First-principles data

r²SCAN run on WCrAsO (P4/nmm) finished: unit cell volume = 139.2 Å³, number of formula units Z = 2
r²SCAN run on TiPN3 (Cc) finished: unit cell volume (20 atoms) = 265.2 Å³, volume per atom = 13.26 Å³
r²SCAN run on Pt3HgGa2 (P6/mmm) finished: unit cell volume (Z = 1) = 109.7 Å³
MS-PBEl run on Ni2AgAu (P2/m) finished: unit cell volume = 56.70 Å³, number of atoms in the cell = 4